Simulation summary

SiGe(110) covered by MgAl₂O₄(110); r²SCAN+rVV10 with HSE06 band edges; valence offset (film less substrate): -4.65 eV; conduction offset (film less substrate): 1.61 eV
AgGaS₂(110) covered by GaP(110); DFT-HSE06 (remark: this method missed its lab check); valence offset (film less substrate): 0.58 eV; conduction offset (film less substrate): 0.52 eV
NaF(100) covered by OsAl₂(001); r²SCAN+rVV10 with HSE06 band edges; valence offset (film less substrate): 8.28 eV; conduction offset (film less substrate): 0.482 eV
Pbam Ca2SnO4(010) on P63mc ZnO(0001)B, fit 2; r²SCAN+rVV10 with HSE06 band edges; valence offset (film less substrate): -0.248 eV; conduction offset (film less substrate): 1.70 eV